Calculated properties

r2SCAN predicts that ordered Sr0.5Ca0.5Ni (Amm2, orthorhombic) has an E_hull of 86 meV atom⁻¹, a crystal binding energy relative to isolated atoms of 3.30 eV/atom, a D(E_F) of 0.55 per eV per atom, an unenhanced Sommerfeld coefficient γ of 2.58 mJ/(mol K²) and a theoretical density of 4.25 g/cm^3.
PBEsol+DMFT predicts that Mg2Hg2Zn3CuS8 (Pm, monoclinic) has an electronic specific heat coefficient of 15.82 mJ/(mol K²).